{"compound": "Ca₃In₄Ge₂", "space_group": "P31m, No. 157", "system": "lead substituting for indium (12-fold site), substitution level 1/12", "method": "MACE-MPA-0 (machine-learned potential)", "energy of substitution [eV]": 0.28}
{"compound": "Bi₂Sb₄Se₃Te₆", "space_group": "P3m1, No. 156", "system": "magnesium substituting for bismuth (next to 6 Te), substitution level 1/6", "method": "r²SCAN+D3(BJ)", "energy of substitution [eV]": -1.04}
{"compound": "Sn₅Ge₇", "space_group": "P2, No. 3", "system": "silicon substituting for germanium (site 4 of 4), substitution level 1/14", "method": "DFT-HSE06", "remark": "doubtful: it includes the strain energy of another functional's geometry", "energy of substitution [eV]": 0.17}
{"compound": "BaCdOSe", "space_group": "P6₃mc, No. 186", "system": "copper substituting for cadmium, substitution level 1/8", "method": "DFT-r2SCAN", "energy of substitution [eV]": 1.75}